DFT results

MACE-MPA-0 (machine-learned potential) predicts that CoNi4Ag3 (#99) (under biaxial strain of +3% in the (100) plane) has an average volume per atom of 14 Å³/atom.

PET-OMat-S (machine-learned potential) gives ZrTiAu8 (P4/m) an average volume per atom of 18 Å³/atom.